Q: What does rev-vdW-DF2 give for Rh3Sn (I4/mmm) (remark: doubtful: it includes the strain energy of another functional's geometry)?
A: The relative energy E_rel (reference: P63/mmc structure) is 10.29 meV/atom.